Calculations on Hf<sub>2</sub>ZnIn (space group No. 139) with r2SCAN yield an electrons per atom (filled shells, In 5p) of 2.7 and a band centre from the Fermi level (filled shells, In 5p) of -2.83 eV.
Calculations on BaSrMgS<sub>3</sub> (space group No. 62) with r2SCAN+rVV10 yield an electrons per atom (filled shells, Ba 5p) of 6.0, a band centre from the valence band top (filled shells, Ba 5p) of -11.75 eV, an electrons per atom (filled shells, S 3p) of 5.5 and a band centre from the valence band top (filled shells, S 3p) of -1.31 eV.